First-principles data

MnNiSe$_{3}$ (space group R$\bar{3}$) / mBEEF (remark: not the ground state) / magnetic moment per formula unit: 4.91 μB
Mo$_{4}$Si (space group R$\bar{3}$c) / r2SCAN meta-GGA / net moment per formula unit: 0.00 μB
Al$_{4}$EuMo$_{2}$ (space group I4/mmm) / r2SCAN meta-GGA / net moment: 6.57 μB/formula unit
potassium tetrasilicate (K$_{2}$Si$_{4}$O$_{9}$) (space group C2/m) / r2SCAN meta-GGA / net magnetic moment: 0.00 μB per formula unit
BaSnF₆ (barium hexafluorostannate) (space group R-3, rhombohedral) / r2SCAN+rVV10 / net moment per formula unit: 0.00 μB
CoFe$_{2}$Ir$_{6}$ (space group P$\bar{3}$1m) / HISS (remark: another spin order may be lower) / total spin moment: 8.90 μB per formula unit
BiCuW2O8 (space group C2/c) / r2SCAN meta-GGA / total spin moment: 0.00 μB/formula unit
PbTh (space group I4$_{1}$/amd) / r2SCAN meta-GGA / magnetic moment per formula unit: 0.00 μB